| compound | functional | mobility of electrons in the photodiode [cm²/(V s)] | mobility of holes in the photodiode [cm²/(V s)] |
|---|---|---|---|
| smirnite (Bi2O5Te) | AMSET (on r2SCAN's bands) | 6.5 | 2.6 |